With r2SCAN meta-GGA, we obtain for SnZnCu2Se2S2 (Pmn2_1, #31) a volume per atom of 21.4 A^3/atom.
With r2SCAN + SOC, we obtain for ordered W0.5Mo0.5S2 (Cmm2, #35) (remark: The undoped crystal's own electrons and holes change the coefficient by 10 μV/K or more up to 10¹⁸ per cm³ at 900 K, and the second set's often at heavier doping and lower temperature too. Those values hang on the gap, and on giving electrons and holes the same relaxation time. r2SCAN usually makes a gap too narrow. HSE06 gives these bands a gap of 1.49 eV) an intrinsic S at 600 K of -52 μV K⁻¹ and an intrinsic S at 900 K of -32 μV K⁻¹.